PET-MAD-S 1.6 (machine-learned potential) run on Al2B4As3Sb3 (space group #156) finished: lowest zone-center optical phonon frequency (negative if imaginary) = 51.25 cm^-1
r2SCAN with HSE06's shift run on amorphous Si66Al12P12Y10 oxide (remark: a learned potential made the glass) finished: theoretical Tauc bandgap E_g = 6.756 eV, refractive index at a wavelength of 633 nm = 1.539
HSE06 run on Y4Ag2InGa (space group #166), (11-20) slab, 7.7 Å film finished: E_vac − E_F = 3.7 eV
r2SCAN+rVV10 run on GaSb(100) (F-43m) on a ZnAl2Te4(100) (I-4) substrate finished: W_sep = 1.05 J/m^2, shortest interfacial contact distance = 2.55 Å, dipole-induced potential shift at the interface = -0.631 eV
TASK run on Al4NPAs2 (space group #115) finished: conduction-band effective mass = 0.26 m0
r2SCAN run on AlHf4N3 (space group #194), (10-10) slab finished: E_vac − E_F = 3.1 eV
r2SCAN run on Li2AgSn2 (space group #141) finished: compression modulus = 48 GPa
r2SCAN run on W2Rh3Zn (space group P4/mmm), (100) surface, ending in half a plane of Rh over W2Zn finished: E_vac − E_F = 4.1 eV
r2SCAN run on Ti3AuO (space group #63) finished: Fermi-level DOS projected onto Ti 3d orbitals (per eV per Ti atom) = 0.92, Fermi-level DOS projected onto Au 5d orbitals (per eV per Au atom) = 0.14, Fermi-level DOS projected onto O 2p orbitals (per eV per O atom) = 0.020
r2SCAN+rVV10 run on CoTa4Te4 (space group #55) finished: N(E_F) = 0.39 per eV per atom
r2SCAN with HSE06 band edges run on YGa6 on ZnO(0001) (remark: this method failed its lab check) finished: barrier height Φ_Bn = -0.19 eV, barrier height Φ_Bp = 2.69 eV
r2SCAN, with independent particles run on spinel zinc chromite, gap: own, wavelength: 263, period: 136, width: 41, height: 204 finished: optical constant n of the film at a wavelength of 263 nm = 2.64, optical constant k of the film at 263 nm = 0.28